[Boltzmann equation in r2SCAN] Sm5Pt2Te2 (space group Cmcm), temperature: 300 (remark: without scattering by electrons; metallic, and in good metals electrons carry most of the heat; the lattice part leaves out scattering by electrons, so may be too high): avg. lattice thermal conductivity (LTC) at 300 K with the r2SCAN meta-GGA = 1.1 W m⁻¹ K⁻¹, lowest directional κL at 300 K (r2SCAN, phonon BTE) = 0.74 W m⁻¹ K⁻¹, κL anisotropy (max/min) at 300 K from the r²SCAN phonon BTE = 1.94